DFT results

| Crystal | Symmetry | Case | Theory | Cleavage energy Ecl [J m⁻²] |
|---|---|---|---|---|
| 1T-PtSe₂ | - | 2D form, 1 ML | PBE+D3(BJ) | 0.7 |
| hexagonal GaTe | - | 2D form, 3-layer stack | PBE+D3(BJ) | 0.3 |
| BN | P-6m2 | sheet, 1 layer | rVV10 | 0.4 |
| orthorhombic GeS | Pnma, no. 62 | 2D form, 1 ML | rev-vdW-DF2 | 0.5 |
| CNb₂S₂ | R3̄m, no. 166 | 2D form, 3-layer stack | PBE+D3(BJ) | 0.6 |
| BiScSe₂Te | R3m, no. 160 | 2D form, 1 ML | MACE-MPA-0+D3(BJ) (machine-learned potential) | 0.5 |
| Zn3CdCl8 | R-3m | sheet, 2 layers | r²SCAN+D3(BJ) | 0.2 |
| Bi₄S₃Te₃ | Cm, no. 8 | 2D form, 2-layer stack | LDA | 0.4 |